CaV$_3$O$_8$ [P2$_1$/m]; r²SCANh; volume of the conventional unit cell (Z = 2): 299.0 Å³
Hg$_2$TeS [R$\bar{3}$m]; r²SCAN (remark: doubtful); volume of the conventional unit cell (hexagonal axes): 296.5 Å³; number of formula units Z: 3; volume per atom: 24.71 Å³
WNbMo$_4$ [P$\bar{3}$m1]; SCAN+rVV10; volume of the conventional unit cell: 95.07 Å³; number of atoms in the cell: 6; volume per atom: 15.84 Å³
La$_2$SbSe [R$\bar{3}$m]; SevenNet-0 (machine-learned potential); volume of the conventional unit cell (hexagonal axes, 12 atoms): 381.8 Å³
Tl2HfF6 [Amm2]; HSE; volume of the conventional unit cell: 328.9 Å³; number of atoms in the cell: 18; volume per atom: 18.27 Å³
Cd$_2$Zn$_3$Te$_5$ [I$\bar{4}$m2]; DFT-LDA; volume of the conventional unit cell: 594.6 Å³; number of atoms in the cell: 20
indium niobate [C2]; MACE-MPA-0 (machine-learned potential); volume of the conventional unit cell: 608.2 Å³; number of formula units Z: 8
Y$_5$P$_4$O [I4]; r²SCAN; volume of the conventional unit cell: 428.0 Å³; number of atoms in the cell: 20; volume per atom: 21.40 Å³